Calculated properties

Q: What does r²SCAN give for Ba(IO3)2 (space group C2/c)?
A: The I–O nearest-neighbor distance is 1.81 Å and the Ba–O nearest-neighbor distance is 2.76 Å.

Task: estimate the r²SCAN result for monoclinic Ba2Sn3Ge2 (space group C2/m).
Answer: plasma frequency 2.95 eV, root-mean-square Fermi velocity 5.96 ×10⁵ m/s, ρλ 35.8 ×10⁻¹⁶ Ω m², ωp,min 1.54 eV, highest plasma frequency ωp in any direction 3.68 eV and product of bulk resistivity and mean free path (ρ0λ) along the optimal axis 23.5 ×10⁻¹⁶ Ω m²

Q: What does r²SCAN give for tetragonal Co2ZnGa (space group I4/mmm)?
A: The shear modulus is 87.0 GPa, the Young's modulus is 217 GPa, the Poisson ratio is 0.25, the ρ is 8.94 g/cc, the hydrostatic bulk modulus is 142 GPa and the A^U is 1.4.

Q: What does r²SCAN with HSE06 band edges give for F vacancy in NaAgZnF4 (space group Imma) (site 8i at 0.23 0.25 0.04)?
A: The zero-phonon line (ZPL) for hole capture at q = -1 is 2.58 eV.

Task: estimate the HSE result for the (110) surface of M-type LuTaO4 (space group C2/c) (ending in LuO over O, from the bulk band edges).
Answer: surface IP 6.58 eV

Q: What does r²SCAN give for monoclinic Ca2CuRh3O8 (space group Cm)?
A: The convex hull distance ΔE_hull is 69 meV per atom, the cohesion energy is 4.92 eV/atom and the ρ is 5.44 g/cc.

Task: estimate the r²SCAN result for cubic La3Rh4Sn13 (space group Pm-3n).
Answer: density of states at the Fermi level with spin-orbit coupling 0.30 per eV per atom

Q: What does r²SCAN+rVV10 give for orthorhombic BaLaCuSe3 (space group Cmcm)?
A: The Vzz at the Ba nucleus is -3.34 ×10²¹ V/m², the η of the EFG at Ba is 1, the size of the Ba NMR quadrupolar coupling CQ is 19.0 MHz, the highest NQR transition frequency for Ba is 11.0 MHz, the Vzz at the La nucleus is 2.78 ×10²¹ V/m² and the η of the EFG at La is 0.42.

Task: estimate the r²SCAN result for HfMoC2 (space group R3m).
Answer: shear modulus 200 GPa, Young's modulus 490 GPa, Poisson ratio 0.22, ρ 10.9 g/cc, hydrostatic bulk modulus 293 GPa and A^U 0.10

Q: What does r²SCAN give for monoclinic Mg5Zn(NO3)(OH)7F4 (space group P21)?
A: The calculated direct band gap is 2.70 eV.

Task: estimate the r²SCAN result for the neutral Pd vacancy in tetragonal Pd8Al21 (space group I41/a) (16f site at (0.1, 0.46, 0.67), Pd-rich conditions).
Answer: formation energy before geometry optimization 3.32 eV and change in total magnetic moment 0.0 μ_B

Task: estimate the LDA result for In4Se3S (space group R3m) (at 2 GPa).
Answer: lowest zone-center optical phonon frequency (negative if imaginary) 27.73 cm-1